Simulation summary

compound & space group & theory & remark & intrinsic carrier density at 300 K [cm^-3] & intrinsic carrier density at 600 K [cm^-3] & intrinsic carrier density at 900 K [cm^-3] \\
\hline
AgIO4 & I41/a & r2SCAN+SOC & The undoped crystal's own electrons and holes change the coefficient by 10 μV/K or more up to 10¹⁸ per cm³ at 300 K, up to 10²⁰ at 600 K and up to 10²¹ at 900 K, and the second set's often at heavier doping and lower temperature too. Those values, of which some even have their sign reversed, hang on the gap, and on giving electrons and holes the same relaxation time. r2SCAN usually makes a gap too narrow. HSE06 gives these bands a gap of 1.62 eV; The holes are so heavy that they may hop rather than move in bands, which the calculation assumes & 2.9e+16 & 4.1e+18 & 2.6e+19 \\